DFT results

Task: estimate the HSE06 result for HgMn(SeCN)4 (No. 82).
Answer: calculated electronic band gap 3.2 eV

Q: What does r2SCAN give for SrZrV2O8 (No. 12)?
A: The maximum polar LO phonon wavenumber is 995 1/cm.

Task: estimate the r2SCAN result for CaMg3Sn2 (C2/m).
Answer: enthalpy of formation -0.4 eV per atom

Task: estimate the WC result for Ag2InGaO4 (No. 164).
Answer: cell volume per atom 13 A^3/atom

Q: What does MACE-MPA-0 (machine-learned potential) give for V6CoSe2 (No. 189)?
A: The minimum optical phonon frequency ω_min at the Γ point (imaginary modes negative) is 47.14 1/cm.

Task: estimate the HSE06 with r²SCAN's spin-orbit shift result for a bilayer with MgAl2Se4 on top of SnS2 (remark: unreliable, as it has next to no gap).
Answer: calculated band gap Eg of SnS2 2.457 eV and calculated band gap Eg of MgAl2Se4 2.101 eV

Q: What does r2SCAN give for tin substituting for arsenic (next to 1 Al, 1 Ga and 2 In) in InGaAlAs3 (No. 5) (1 in every 18 substituted)?
A: The lattice constant a is 5.814 angstrom, the cell parameter along the b axis is 17.59 angstrom, the lattice constant c is 5.847 angstrom, the doped-site bond distance d_avg, averaged over the 4 nearest neighbours is 2.671 angstrom and the ΔV/V (per-atom volumes) is 1.421 %.

Task: estimate the r²SCAN+rVV10 with HSE06 band edges result for a WSi2(101)/BiS2(10-1) stack (remark: this method failed a lab check: a barrier's change between two metals on one substrate).
Answer: hole Schottky barrier 0.72 eV

Task: estimate the PBEsol result for SrPt5Sb (No. 2).
Answer: density of states within about 0.4 eV of the Fermi energy 0.630 states/eV per atom

Q: What does rev-vdW-DF2 give for Cu2SeI (No. 160)?
A: The magnetization M is 0.0 Bohr magnetons per atom.

Q: What does r²SCAN+rVV10 give for amorphous indium zinc oxide (Zn/(In+Zn) = 0.12) (remark: a learned potential made the glass)?
A: The ρ is 6.822 g cm⁻³, the Young's modulus E is 108.160 GPa, the average cation coordination is 5.496, the avg. bond length is 2.148 angstrom and the energy of formation is -1.747 eV per atom.

Task: estimate the HSE06 result for MnInF3 (1 0 0) (No. 2) (In termination above F, from the bulk band edges).
Answer: E_vac − E_VBM 5.0 eV